DFT results

DFT (PBEsol) predicts that trigonal ordered ZnS0.25Te0.75 in #156 has a V/N of 26 A^3/atom. DFT (PBEsol) gives a neutral F vacancy (4-fold site) in BaSr2ZnF8 in P2/m (36-atom cell, from the pure elements) a defect formation energy of 5.2 eV. DFT (r2SCAN) gives MnNi9Sn2 in P4/mmm a net spin moment of 0.6 Bohr magnetons per atom. r2SCAN+SOC gives monoclinic Al4TaTi3 in #5 (remark: doubtful: the average over energy may be far from the value at the Fermi level itself, and can even change the other way) an electronic DOS in a window of about ±0.2 eV centered on the Fermi energy of 0.697 states/eV per atom. DFT (r2SCAN) predicts that tetragonal ordered Cu3Ge0.5Si0.5 in #123 has a reflectivity (450 nm) of 44 %, a reflectivity (550 nm) of 75 %, a reflectivity (633 nm) of 86 % and a reflectivity (650 nm) of 87 %. DFT (r2SCAN) gives Zr3TaRu4 in R-3m a modulus of rigidity (G) of 82.8 GPa, a Young's modulus of 219 GPa, a Poisson's ratio (μ) of 0.32, a crystallographic density Dx of 10.6 g/cm^3, a bulk modulus B of 209 GPa and an elastic anisotropy (universal index) of 0.16. r2SCAN+rVV10 predicts that Pm-3m NiAl(111) on Pnma PdGe(011) has a W_sep of 2.95 J/m², a shortest nearest-neighbour distance across the interface of 2.31 Å and a contact potential difference of -0.24 eV. DFT (r2SCAN) predicts that trigonal Ba3Lu2O9U in #164 has an E_hull of 0.0 meV per atom, an atomisation energy per atom of 6.56 eV/atom, a crystallographic density Dx of 7.89 g/cm^3 and a formation energy per atom including spin-orbit coupling of -3.522 eV/atom. DFT (r2SCAN) gives cubic O6Ra2SnZr in #225 a Bader partial charge averaged over Ra sites of 1.61 e, a Bader partial charge averaged over Zr sites of 2.63 e, a Bader partial charge averaged over Sn sites of 2.53 e and a Bader partial charge averaged over O sites of -1.40 e. HSE06 + spin-orbit coupling gives electrons in KSCN in Pbcm a Seebeck coefficient S at T = 600 K and doping concentration 1e+18 cm⁻³ of -654 μV/K, a Seebeck coefficient S at T = 600 K and doping concentration 1e+19 cm⁻³ of -456 μV/K, a Seebeck coefficient S at T = 600 K and doping concentration 1e+20 cm⁻³ of -265 μV/K and a Seebeck coefficient S at T = 600 K and doping concentration 1e+21 cm⁻³ of -106 μV/K. RPBE gives the (100) surface of Ru5PtGa6 in Immm a surface formation energy of 1.4 J/m². r2SCAN+rVV10 gives Fm-3m PbS(100) on F-43m InSb(100) a W_sep of 0.50 J/m² and a shortest nearest-neighbour distance across the interface of 2.66 Å.